Computed values

the Boltzmann equation for a metal (r2SCAN, scaled by Ziman's formula, with PBEsol's spin-orbit correction) predicts that SnPt7 (space group Fm-3m, cubic) has a Ziman resistivity ρe-ph at T = 77 K of 6.88 μΩ cm.